DFT results

Within PBEsol, quasi-harmonic to first order, at constant pressure, AlMoTi2 [Fm-3m] is found to have an isobaric heat capacity Cp at 300 K (PBEsol) of 92.8 J/(mol K). Zn5Ag [Cmmm] was studied in PBEsol, quasi-harmonic to first order, at constant pressure, with the electrons' part, if any, where its isobaric heat capacity Cp at 300 K (PBEsol) equals 156.0 J/(mol K).